| Compound | Symmetry | Theory | Short-wavelength limit of anomalous group-velocity dispersion in a waveguide [nm] |
|---|---|---|---|
| lithium aluminum titanium oxide (LiAlTiO4) | Imma | MPB, on r2SCAN with the gap of HSE06 | 688 |